r2SCAN, harmonic run on tetragonal ScTaGe (P4/nmm, No. 129) finished: top of the phonon spectrum by r2SCAN = 243 cm⁻¹, lowest phonon among the waves that double the cell (negative if imaginary) by r2SCAN = 45 cm⁻¹, ratio of the lowest phonon gap's upper edge to its lower (1 if there is no gap) by r2SCAN = 1, harmonic heat capacity per volume at 298 K by r2SCAN = 2.054 MJ/(m³·K)